Laboratory data

By experiment, one obtains for Na0.9Mo6O17 a Sommerfeld coefficient of 9.99 mJ/(mol K²).

By experiment, one obtains for Fe0.3333TiS2 a Sommerfeld coefficient of 30 mJ/(mol K²).

Measurements on LaB6 (2 to 8 K) yield a Sommerfeld coefficient of 2.303 mJ/(mol K²).

By experiment, one obtains for BiPd (α) a Sommerfeld coefficient of 4 mJ/(mol K²).

By experiment, one obtains for Ni a Sommerfeld coefficient of 7.23 mJ/(mol K²).

By experiment, one obtains for NpFe4P12 (Im-3, filled skutterudite, ferromagnetic state, from fit C/T = gamma + BT^2) a Sommerfeld coefficient of 10 mJ/(mol K²).

Measurements on Rb (bcc) yield a Sommerfeld coefficient of 2.52 mJ/(mol K²).

Measurements on Eu yield a Sommerfeld coefficient of 5.82 mJ/(mol K²).

By experiment, one obtains for Cu a Sommerfeld coefficient of 0.67 mJ/(mol K²).

By experiment, one obtains for USnRu (P-62m, Fe2P type) a Sommerfeld coefficient of 50.1 mJ/(mol K²).

Measurements on Rb yield a Sommerfeld coefficient of 2.6 mJ/(mol K²).

By experiment, one obtains for UCu5 a Sommerfeld coefficient of 199.8 mJ/(mol K²).

Measurements on Au yield a Sommerfeld coefficient of 0.753 mJ/(mol K²).

By experiment, one obtains for LaSe (Fm-3m, NaCl type, separated from specific heat at medium temperatures) a Sommerfeld coefficient of 4.4 mJ/(mol K²).

Measurements on Lu yield a Sommerfeld coefficient of 8.3 mJ/(mol K²).

Measurements on Mo6Se8 (ceramic, Chevrel phase, nominal Mo6.3Se8 sample) yield a Sommerfeld coefficient of 47.5 mJ/(mol K²).